When KAg3TiSe4 (P-43m) is calculated with PBEsol+SOC (remark: without LO-TO splitting), the ω_max(Γ) is 322 cm⁻¹.
We ran r²SCAN on the silver rhodium sulfide AgRhS2 (R3m, no. 160) and found that its volume is 18.2 Å^3/atom.